Calculated properties

AM05+SOC predicts that V2CuAgO4 [No. 187] (remark: another spin order may be lower) has a total magnetic moment of 0.61 μB per formula unit.
GGA-PBE gives Co<sub>2</sub>GeSi [#123] (remark: another spin order may be lower) a total magnetic moment of 1.40 μB per formula unit.